DFT results

[r²SCAN] PtCo5 (space group #123): colour CIELAB (L*) = 83, colour CIELAB (a*) = 0.00, colour CIELAB (b*) = 0.00, colour CIELAB (C*) = 0.00
[r²SCAN] NbTaSb4 (space group #8): colour CIELAB (L*) = 75, colour CIELAB (a*) = 1, colour CIELAB (b*) = -2, colour CIELAB (C*) = 2
[r²SCAN] Au5Cu (space group #38): colour CIELAB (L*) = 82, colour CIELAB (a*) = 1, colour CIELAB (b*) = 8, colour CIELAB (C*) = 8
[r²SCAN] U2SeS (space group #166): colour CIELAB (L*) = 75, colour CIELAB (a*) = 0.00, colour CIELAB (b*) = 12, colour CIELAB (C*) = 12
[r²SCAN] Ir9La2B6 (space group #191): colour CIELAB (L*) = 72, colour CIELAB (a*) = 1, colour CIELAB (b*) = 0.00, colour CIELAB (C*) = 1
[r²SCAN] Sc2Pt2Zn3 (space group C2/m): colour CIELAB (L*) = 79, colour CIELAB (a*) = 0.00, colour CIELAB (b*) = 10, colour CIELAB (C*) = 10
[r²SCAN] Sc8C3OS4 (space group R-3m): colour CIELAB (L*) = 64, colour CIELAB (a*) = -5, colour CIELAB (b*) = 0.00, colour CIELAB (C*) = 5
[r²SCAN] InAuLaCa (space group #216): colour CIELAB (L*) = 83, colour CIELAB (a*) = -4, colour CIELAB (b*) = 4, colour CIELAB (C*) = 6
[r²SCAN] AlCuTi2 (space group #123): colour CIELAB (L*) = 75, colour CIELAB (a*) = 0.00, colour CIELAB (b*) = -1, colour CIELAB (C*) = 1
[r2SCAN+rVV10] Bi4Ba3 (space group #63): colour CIELAB (L*) = 74, colour CIELAB (a*) = 3, colour CIELAB (b*) = -1, colour CIELAB (C*) = 3
[r²SCAN] Sc6Mg2C (space group Fm-3m): colour CIELAB (L*) = 73, colour CIELAB (a*) = 6, colour CIELAB (b*) = 4, colour CIELAB (C*) = 7
[r²SCAN] Ir2Ti2La (space group #139): colour CIELAB (L*) = 76, colour CIELAB (a*) = 1, colour CIELAB (b*) = 10, colour CIELAB (C*) = 10
[r2SCAN+rVV10] Ca12Bi4N3S (space group Im-3m): colour CIELAB (L*) = 63, colour CIELAB (a*) = -3, colour CIELAB (b*) = -4, colour CIELAB (C*) = 5
[r²SCAN] In2Pd2CaBa (space group #164): colour CIELAB (L*) = 81, colour CIELAB (a*) = 1, colour CIELAB (b*) = 12, colour CIELAB (C*) = 12
[r²SCAN] Al7Pd2Y2La (space group #166): colour CIELAB (L*) = 78, colour CIELAB (a*) = 0.00, colour CIELAB (b*) = 0.00, colour CIELAB (C*) = 0.00
[r2SCAN+rVV10] NiAu3Bi8 (space group R-3): colour CIELAB (L*) = 87, colour CIELAB (a*) = -1, colour CIELAB (b*) = 2, colour CIELAB (C*) = 2